Calculated properties

[DFT-r2SCAN] alpha-GaLiO₄Si: volume of the unit cell (hexagonal axes) = 1464 Å³, number of atoms in the cell = 126, volume per atom = 11.62 Å³